Calculated properties

## AlCu (R-3m, #166)
DFT (LDA) results
conventional cell volume (hexagonal axes): 76.26 Å³
number of atoms in the cell: 6
volume per atom: 12.71 Å³

## CsRb₅Mg₅Br₂Cl₁₄ (I4mm, #107)
r²SCAN+rVV10 results
conventional cell volume: 1425 Å³
number of atoms in the cell: 54

## MgLaPt2Al2 (P-3m1)
mBEEF results
conventional cell volume (6 atoms): 116.8 Å³

## SbSI (I-4, #82)
DFT-r2SCAN results
conventional cell volume (24 atoms): 864.2 Å³

## InTe (P-6m2, #187)
PET-MAD-S 1.6+D3(BJ) (machine-learned potential) results
conventional cell volume: 281.9 Å³
number of atoms in the cell: 8
volume per atom: 35.23 Å³

## PdPtGeSi (Pm, #6)
DFT-PBE results
conventional cell volume: 128.0 Å³
number of atoms in the cell: 8

## Ti4O5 (I4/m)
r²SCAN+U results
conventional cell volume: 190.1 Å³
number of atoms in the cell: 18

## SiBr₄ (I-43m, #217)
SevenNet-l3i5+D3(BJ) (machine-learned potential) results
conventional cell volume: 392.5 Å³
number of formula units Z: 2

## Fe4Ir2GaSi (P-4m2)
DFT-PBEsol results
conventional cell volume (8 atoms): 97.54 Å³

## Ca₄Au₄AsP₃ (Fmm2, #42)
PET-OMAD-S (machine-learned potential) results
conventional cell volume (48 atoms): 1002 Å³

## defect stannite HgIn₂Te₄
DFT-PBE results
conventional cell volume: 520.4 Å³
number of formula units Z: 2

## TiWSi₂C₄ (P3m1, #156)
DFT-HSE06 results
conventional cell volume: 92.21 Å³
number of atoms in the cell: 8
volume per atom: 11.53 Å³

## Sr₂SnMnO₆ (P4/mmm, #123)
PET-OMat-S (machine-learned potential) results
remark: not the ground state
conventional cell volume (Z = 1): 128.6 Å³

## TaRh₂Cu (Fm-3m, #225)
DFT-r2SCAN results
conventional cell volume (16 atoms): 226.4 Å³

## InGa₂As₃ (P3m1, #156)
DFT-PBE results
conventional cell volume (6 atoms): 154.3 Å³

## In₄AlSb₅ (I-4m2, #119)
DFT-r2SCAN results
conventional cell volume: 679.4 Å³
number of formula units Z: 2

## D019 YAl₃ (P6₃/mmc, #194)
DFT-PBE results
conventional cell volume (Z = 2): 158.1 Å³

## BaRuP (P4/nmm, #129)
r²SCAN+rVV10 results
conventional cell volume: 161.5 Å³
number of atoms in the cell: 6
volume per atom: 26.92 Å³

## AgCdAlTe₃ (Cm, #8)
PBEsol+U results
conventional cell volume: 376.5 Å³
number of formula units Z: 2

## Hf6Zn4InPb (I4/mmm)
HSE12s results
conventional cell volume (24 atoms): 472.3 Å³

## ScSbGa₂O₆ (Pcc2, #27)
MACE-MPA-0+D3(BJ) (machine-learned potential) results
conventional cell volume (20 atoms): 254.7 Å³

## WS (I4₁md, #109)
DFT-PBEsol results
conventional cell volume (8 atoms): 113.3 Å³

## Rb₂AgNbTe₄ (Fddd, #70)
r²SCAN+rVV10 results
conventional cell volume: 2391 Å³
number of atoms in the cell: 64

## Nb5As6 (P63/mcm)
DFT-PBEsol results
conventional cell volume (Z = 2): 400.5 Å³
volume per atom: 18.21 Å³